- Ca1 Co1 Ni1 (Imma): r²SCAN permittivity at 633 nm (ε1) -7.9, permittivity at 633 nm (ε2) 20
- Ga2 Mg1 Pd2 (C2/c): r²SCAN permittivity at 633 nm (ε1) -8.1, permittivity at 633 nm (ε2) 14
- Pt2 Sn2 Sr1 (P2₁/m): r²SCAN permittivity at 633 nm (ε1) -12, permittivity at 633 nm (ε2) 16
- BaCuSn2 (Cmmm): r²SCAN permittivity at 633 nm (ε1) 1.1, permittivity at 633 nm (ε2) 14
- Ca1 P1 Ru1 (P4/nmm): r²SCAN permittivity at 633 nm (ε1) 5.2, permittivity at 633 nm (ε2) 14
- Au1 Ga4 Pd3 Sr2 (P4̄m2): r²SCAN permittivity at 633 nm (ε1) -14, permittivity at 633 nm (ε2) 11
- BaCaSi4 (Pbam): r²SCAN permittivity at 633 nm (ε1) -3.7, permittivity at 633 nm (ε2) 11
- Cu1 Sn1 Ti1 (P6₃/mmc): r²SCAN permittivity at 633 nm (ε1) 5.7, permittivity at 633 nm (ε2) 15
- Ca3 Cu1 Ni3 (Cmcm): r²SCAN permittivity at 633 nm (ε1) -1.6, permittivity at 633 nm (ε2) 16
- Ca4Pd3Sb8 (P-4m2): r2SCAN+rVV10 permittivity at 633 nm (ε1) -13, permittivity at 633 nm (ε2) 8.8
- Ga1 La1 Pt2 Zn1 (I4̄m2): r²SCAN permittivity at 633 nm (ε1) -8.1, permittivity at 633 nm (ε2) 9.2
- Mg1 Pd4 Sc2 Sn1 (R3̄m): r²SCAN permittivity at 633 nm (ε1) -3.4, permittivity at 633 nm (ε2) 6.5
- Au1 Hf1 Ir1 (I4mm): r²SCAN permittivity at 633 nm (ε1) 9.1, permittivity at 633 nm (ε2) 12
- Mo3 N2 (R3̄m): r²SCAN permittivity at 633 nm (ε1) 6.1, permittivity at 633 nm (ε2) 17
- B1 Hf2 Ni2 Rh4 (I4/mmm): r²SCAN permittivity at 633 nm (ε1) 13, permittivity at 633 nm (ε2) 28
- Fe6 Si6 Y1 (P6/mmm): r²SCAN permittivity at 633 nm (ε1) 4.7, permittivity at 633 nm (ε2) 21
- Ba1 Mg1 Rh1 (P4/nmm): r²SCAN permittivity at 633 nm (ε1) -3.4, permittivity at 633 nm (ε2) 20
- C1 S2 Y3 (Immm): r²SCAN permittivity at 633 nm (ε1) 5.6, permittivity at 633 nm (ε2) 3.3
- Bi2 Pd8 Sc1 (Immm): r²SCAN permittivity at 633 nm (ε1) -4.2, permittivity at 633 nm (ε2) 22
- La3Ir2Ge7 (Cmmm): r²SCAN permittivity at 633 nm (ε1) 3.6, permittivity at 633 nm (ε2) 22
- Ir1 Rh3 Sn4 (Pm): r²SCAN permittivity at 633 nm (ε1) -3.4, permittivity at 633 nm (ε2) 18
- Al1 Dy1 Pd1 (Pnma): r²SCAN permittivity at 633 nm (ε1) -3.3, permittivity at 633 nm (ε2) 18
- Au1 Ba1 Ga1 Pt3 (P6̄m2): r²SCAN permittivity at 633 nm (ε1) -4.5, permittivity at 633 nm (ε2) 19
- Hf6 In5 Sb1 (Cmmm): r²SCAN permittivity at 633 nm (ε1) 0.61, permittivity at 633 nm (ε2) 21